{"formula": "Cu2SiTe3", "sg": "Cc", "xc": "r²SCAN+rVV10 and r²SCAN", "remark": "signs depend on the cell's orientation", "piezoelectric stress coefficient (e11) [C/m²]": -0.02, "piezoelectric stress coefficient (e12) [C/m²]": 0.08, "piezoelectric stress coefficient (e13) [C/m²]": -0.02, "piezoelectric stress coefficient (e15) [C/m²]": -0.04, "piezoelectric stress coefficient (e24) [C/m²]": -0.03, "piezoelectric stress coefficient (e26) [C/m²]": 0.08}
{"formula": "BaSiP₂", "sg": "I-42d", "xc": "r²SCAN+rVV10 and r²SCAN", "remark": "signs depend on the cell's orientation", "piezoelectric stress coefficient (e14) [C/m²]": 0.16, "piezoelectric stress coefficient (e36) [C/m²]": 0.67}
{"formula": "MoP₂O₈", "sg": "P2₁2₁2", "xc": "r²SCAN+rVV10 and r²SCAN", "remark": "signs depend on the cell's orientation", "piezoelectric stress coefficient (e14) [C/m²]": 0.00, "piezoelectric stress coefficient (e25) [C/m²]": 0.05, "piezoelectric stress coefficient (e36) [C/m²]": 0.01}
{"formula": "CaAg₂GeS₄", "sg": "I222", "xc": "r²SCAN", "remark": "signs depend on the cell's orientation", "piezoelectric stress coefficient (e14) [C/m²]": 0.61, "piezoelectric stress coefficient (e25) [C/m²]": 0.29, "piezoelectric stress coefficient (e36) [C/m²]": 0.76}
{"formula": "Mg₂(AsO₄)F", "sg": "Cc", "xc": "r²SCAN", "remark": "signs depend on the cell's orientation", "piezoelectric stress coefficient (e11) [C/m²]": -0.20, "piezoelectric stress coefficient (e12) [C/m²]": -0.25, "piezoelectric stress coefficient (e13) [C/m²]": 0.05, "piezoelectric stress coefficient (e15) [C/m²]": -0.09, "piezoelectric stress coefficient (e24) [C/m²]": 0.00, "piezoelectric stress coefficient (e26) [C/m²]": -0.09}
{"formula": "La₂Cu₂O₂SeS", "sg": "P4mm", "xc": "r²SCAN", "remark": "signs depend on the cell's orientation", "piezoelectric stress coefficient (e15) [C/m²]": 0.14, "piezoelectric stress coefficient (e31) [C/m²]": 0.13, "piezoelectric stress coefficient (e33) [C/m²]": 0.14}
{"formula": "Zn₂MnSbO₆", "sg": "P1", "xc": "r²SCAN+U and HSE06", "remark": "signs depend on the cell's orientation", "piezoelectric stress coefficient (e11) [C/m²]": 0.20, "piezoelectric stress coefficient (e12) [C/m²]": 0.11, "piezoelectric stress coefficient (e13) [C/m²]": 0.02, "piezoelectric stress coefficient (e14) [C/m²]": -0.01, "piezoelectric stress coefficient (e15) [C/m²]": 0.46, "piezoelectric stress coefficient (e16) [C/m²]": 0.16}
{"formula": "Cu₂CdSiSe₂S₂", "sg": "C2", "xc": "r²SCAN", "remark": "signs depend on the cell's orientation", "piezoelectric stress coefficient (e34) [C/m²]": -0.17, "piezoelectric stress coefficient (e36) [C/m²]": -0.17}
{"formula": "Na₂PtF₆", "sg": "P321", "xc": "r²SCAN", "remark": "signs depend on the cell's orientation", "piezoelectric stress coefficient (e11) [C/m²]": 0.04, "piezoelectric stress coefficient (e14) [C/m²]": -0.01}
{"formula": "LiZnPS₄", "sg": "I-4", "xc": "r²SCAN", "remark": "signs depend on the cell's orientation", "piezoelectric stress coefficient (e14) [C/m²]": -0.02, "piezoelectric stress coefficient (e15) [C/m²]": -0.03, "piezoelectric stress coefficient (e31) [C/m²]": -0.01, "piezoelectric stress coefficient (e36) [C/m²]": -0.22}
{"formula": "Li4Ga3Si3O12Cl", "sg": "P-43n", "xc": "r²SCAN", "remark": "signs depend on the cell's orientation", "piezoelectric stress coefficient (e14) [C/m²]": 0.18}